DFT results

Nd14Bi6O15 (Amm2) was studied in r2SCAN+rVV10, where its volume of the unit cell (70 atoms) equals 1529 Å³.
Al1 F4 Na1 (Cmcm) was studied in DFT (r2SCAN), where its unit-cell volume equals 283.7 Å³, its number of formula units Z equals 4 and its volume per atom equals 11.82 Å³.
Within rSCAN, B2 KBr is found to have a cell volume V (Z = 1) of 61.91 Å³.
Within DFT (r2SCAN), Al3 Au7 (C2/m) is found to have a conventional cell volume (Z = 2) of 345.1 Å³.
Rh3 Th7 (P63mc) was studied in DFT (LDA), where its volume of the conventional unit cell equals 511.4 Å³ and its number of formula units Z equals 2.
Within DFT (r2SCAN), Fe3 Ga1 Pt4 (P4/mmm) is found to have a unit cell volume of 112.9 Å³ and a number of formula units Z of 1.
CsCl-type HfRu was studied in HSE06+D3, where its volume of the conventional unit cell equals 32.48 Å³ and its number of formula units Z equals 1.
Within DFT (r2SCAN), Ga1 Li1 S2 Zn1 (R3m) is found to have a unit cell volume (hexagonal axes, 15 atoms) of 277.7 Å³ and a volume per atom of 18.51 Å³.
Within DFT (r2SCAN), Cd2 Dy1 In1 (P4/mmm) is found to have a volume of the unit cell (Z = 1) of 94.44 Å³.
BaIn2O4 (P21/c) was studied in rVV10, where its volume of the unit cell equals 864.6 Å³ and its number of formula units Z equals 8.
Within DFT (r2SCAN), MnAl2 (C2/c) is found to have a cell volume (Z = 4) of 169.4 Å³ and a volume per atom of 14.12 Å³.
Within PET-OMat-S (machine-learned potential), Co3PdFe3 (R3) is found to have a conventional cell volume (hexagonal axes, 21 atoms) of 251.8 Å³.